We ran SCAN on Hf2Si2SeS in P4mm and found that its cell volume is 103.5 Å³ and its number of atoms in the cell is 6.

When SrZn2Al2 in I4/mmm, no. 139 is calculated with DFT-PBEsol, the cell volume (Z = 2) is 199.0 Å³.